Simulation summary

Within Stillinger-Weber (force field), monoclinic Cd2Zn3S2Se3 (Cm) is found to have a conventional cell volume of 470.4 Å³, a number of formula units Z of 2 and a volume per atom of 23.52 Å³.

Within r²SCAN, orthorhombic RbGeSiH (Pmn2_1) is found to have a conventional cell volume of 182.3 Å³, a number of formula units Z of 2 and a volume per atom of 22.79 Å³.

Within MACE-MPA-0 (machine-learned potential), tetragonal W2B (I4/mcm) is found to have a conventional cell volume of 147.7 Å³ and a number of atoms in the cell of 12.

Within LDA, monoclinic Ru3Ge (C2/m) is found to have a conventional cell volume (Z = 4) of 212.0 Å³.